NbCsOBr₄ (No. 5)
functional: hybrid DFT (HSE06)
conventional cell volume: 496.3 Å³
number of atoms in the cell: 14
volume per atom: 35.45 Å³

Ta₁₆PdZn₇O₄₈ (No. 12)
functional: r2SCANh
cell volume V: 1652 Å³
number of atoms in the cell: 144

Ti₃Sr₂BaO₉ (No. 123)
functional: DFT (PBEsol)
unit-cell volume (15 atoms): 180.1 Å³

BiAuCu₂ (No. 216)
functional: DFT (PBE)
cell volume (16 atoms): 296.1 Å³

SrMgCu2 (R-3m)
functional: DFT (r2SCAN)
unit cell volume (hexagonal axes): 275.0 Å³
number of formula units Z: 3

OsSc₃O (No. 63)
functional: DFT (r2SCAN)
cell volume (20 atoms): 320.4 Å³
volume per atom: 16.02 Å³

SrMg2In2 (I4/mmm)
functional: DFT (r2SCAN)
unit cell volume: 280.1 Å³
number of formula units Z: 2

In3N2 (R-3m)
functional: vdW-DF3-opt1
unit cell volume (hexagonal axes): 229.8 Å³
number of formula units Z: 3